Simulation summary

triclinic Mn3 Ni2 O24 P6 V1 (P1, no. 1) / r²SCAN+U / mh* (2° from b*): 5.0 m₀ / effective mass of holes at 16° to the c-axis: 11 m₀ / valence-band hole effective mass at an angle of 16° to a: 16 m₀
PbCdGeO5 (C2/c) / r²SCAN / valence-band hole effective mass at an angle of 4° to a: 2.9 m₀ / hole effective mass at 4° from the normal to the ab plane: 4.3 m₀ / effective mass of holes in the b direction: 16 m₀
Li2CaCeF8 (I-4) / r²SCAN / mh (∥ ab): 15 m₀ / mh* (∥ c): 7.1 m₀
rhombohedral Cd1 Mn2 O6 Ti1 (R3, no. 146) / r²SCAN+U / mh (∥ ab): 1.4 m₀ / mh* (∥ c): 1.2 m₀
rhombohedral Al2 O12 Se3 (R-3, no. 148) / r²SCAN / mh (∥ ab): 15 m₀ / mh* (∥ c): 8.6 m₀
LaAg5Cl8 (I-4) / r²SCAN / mh (∥ ab): 1.5 m₀ / mh* (∥ c): 19 m₀
Rb5ErMo4O16 (P2/c) / r²SCAN / effective mass of holes in the b direction: 8.6 m₀ / effective mass of holes at 2° to the c-axis: 10 m₀
4M-YSeF / r²SCAN / effective mass of holes in the b direction: 0.31 m₀ / effective mass of holes at 11° to the bc-plane normal: 1.5 m₀ / effective mass of holes at 11° to the c-axis: 1.7 m₀
orthorhombic B2 Ca3 N4 (Immm, no. 71) / r²SCAN / effective mass of holes in the b direction: 0.52 m₀ / mh* (∥ c): 2.1 m₀ / hole effective mass along a: 2.9 m₀
Li2TlAg3Br6 (C2/m) / r²SCAN+rVV10 / mh* (∥ c): 0.36 m₀ / effective mass of holes in the b direction: 0.54 m₀ / hole effective mass perpendicular to the bc plane: 31 m₀
monoclinic Ca1 Hg2 Rb2 Se4 (C2/m, no. 12) / r²SCAN+rVV10 / effective mass of holes at 12° to the c-axis: 0.78 m₀ / effective mass of holes in the b direction: 0.99 m₀ / effective mass of holes at 12° to the bc-plane normal: 1.7 m₀
monoclinic C24H10N2Na2O18Zn4 (C2/m, no. 12) / r²SCAN+rVV10 / effective mass of holes in the b direction: 14 m₀ / hole effective mass mh* at 8° to the [101] axis: 23 m₀ / hole effective mass mh* at 10° to the [10−1] axis: 45 m₀